Compound; Symmetry; Functional; ΔE_hull [meV per atom]; E_coh [eV per atom]; Electronic density of states at the Fermi level N(E_F) [per eV per atom]; Bare electronic specific heat coefficient γ [mJ/(mol K²)]; ρ [g/cm^3]; Formation enthalpy with spin-orbit coupling [eV per atom]
Ba2NiPtN; P4/mmm, tetragonal; r2SCAN; 70; 4.48; 0.31; 3.65; 7.94; -0.607